Compound & Space group & Method & Remark & Result \\
\hline
hexagonal zirconium monotelluride (ZrTe) & P6$_{3}$/mmc & r2SCAN & - & cell volume (8 atoms) 193.5 Å³; volume per atom 24.19 Å³ \\
BiSn & Fm-3m & PET-OMAD-S (machine-learned potential) & - & cell volume (8 atoms) 245.1 Å³ \\
InGaSb2 & P3m1 & PET-OMat-S (machine-learned potential) & - & cell volume 133.5 Å³; number of atoms in the cell 4; volume per atom 33.36 Å³ \\
trigonal InZrN & P3m1 & r2SCAN & - & cell volume (12 atoms) 201.1 Å³ \\
trigonal ScGe$_{3}$As$_{5}$ & P3m1 & r²SCAN+rVV10 & - & cell volume 209.5 Å³; number of atoms in the cell 9; volume per atom 23.28 Å³ \\
monoclinic Nb$_{18}$N$_{19}$ & C2 & r2SCAN & - & cell volume (Z = 2) 817.0 Å³ \\
trigonal Y$_{3}$Ag$_{2}$Ir & P$\bar{3}$m1 & PBEsol & - & cell volume (6 atoms) 129.0 Å³; volume per atom 21.50 Å³ \\
cubic Nb$_{6}$PtAl & Pm$\bar{3}$ & LDA & - & cell volume (8 atoms) 133.2 Å³; volume per atom 16.65 Å³ \\
tetragonal KLaBiTaO$_{6}$ & P4mm & PET-OMat-S (machine-learned potential) & doubtful: this method may have relaxed the cell to another structure than the given one & cell volume (Z = 1) 161.5 Å³ \\
monoclinic CuMnSe$_{2}$O$_{6}$ & P2$_{1}$/c & PBE+U & - & cell volume (Z = 2) 251.0 Å³ \\
rhombohedral antimony trisulfide (Sb$_{2}$S$_{3}$) & R$\bar{3}$m & HSE06+D3 & - & cell volume (hexagonal axes) 345.0 Å³; number of atoms in the cell 15 \\
monoclinic CrTiO$_{4}$ & P2$_{1}$/c & r2SCAN & - & cell volume (12 atoms) 118.8 Å³ \\
hexagonal zinc tin nitride (ZnSnN$_{2}$) & P$\bar{6}$m2 & LDA & - & cell volume (Z = 1) 56.69 Å³ \\
Bi4STe5 & Cm & PET-MAD-S 1.6+D3(BJ) (machine-learned potential) & - & cell volume (20 atoms) 670.1 Å³ \\
monoclinic In$_{6}$B & C2/m & r2SCAN & - & cell volume 3356 Å³; number of formula units Z 20; volume per atom 23.97 Å³ \\
NaMgBN2 & I-4m2 & r2SCAN & - & cell volume 147.4 Å³; number of formula units Z 2; volume per atom 14.74 Å³ \\
ZnAl2Se4 & Fd-3m & MACE-MPA-0+D3(BJ) (machine-learned potential) & - & cell volume (Z = 8) 1167 Å³ \\
monoclinic lanthanum diselenide (LaSe$_{2}$) & C2/m & PBEsol & - & cell volume (12 atoms) 341.4 Å³ \\
hexagonal RbInSiO$_{4}$ & P6$_{3}$ & MACE-MPA-0 (machine-learned potential) & - & cell volume (14 atoms) 252.7 Å³; volume per atom 18.05 Å³ \\
tetragonal MgCd$_{2}$S$_{2}$Se & I4mm & r2SCAN & - & cell volume 246.3 Å³; number of formula units Z 2 \\
tetragonal K$_{2}$Ba$_{2}$BiSb & P$\bar{4}$m2 & PBE0 & - & cell volume 572.7 Å³; number of atoms in the cell 12 \\
monoclinic La$_{4}$SiGeBr$_{4}$ & P2/m & HSE06+D3 & - & cell volume 338.2 Å³; number of formula units Z 1; volume per atom 33.82 Å³ \\
Cu8Se3O & F-43m & vdW-DF3-opt1 & - & cell volume 966.2 Å³; number of formula units Z 4 \\
MgCoNi2C & P4/mmm & AM05 & - & cell volume 52.86 Å³; number of formula units Z 1 \\
MoPt2-type VNi$_{2}$ & - & r2SCAN & - & cell volume (Z = 2) 66.60 Å³ \\
tetragonal CsInCl$_{4}$ & P4$_{2}$/nmc & PET-OMat-S (machine-learned potential) & - & cell volume (12 atoms) 498.2 Å³ \\
Ti5Hg2C3 & R-3m & r2SCAN & - & cell volume (hexagonal axes, 30 atoms) 414.0 Å³; volume per atom 13.80 Å³ \\
cubic Zn$_{2}$PbO$_{4}$ & Fd$\bar{3}$m & OFR2 & - & cell volume 683.0 Å³; number of formula units Z 8; volume per atom 12.20 Å³ \\
filled skutterudite EuOs$_{4}$Sb$_{12}$ & - & PBEsol & - & cell volume (Z = 2) 807.2 Å³; volume per atom 23.74 Å³ \\
anatase-type zirconia & - & HSE06 & - & cell volume (12 atoms) 171.1 Å³ \\
Hg2SbPO4I2 & Pm & rVV10 & - & cell volume (10 atoms) 222.1 Å³; volume per atom 22.21 Å³ \\
tetragonal LaIrPdP$_{2}$ & P4/nmm & r2SCAN & - & cell volume (Z = 2) 175.7 Å³ \\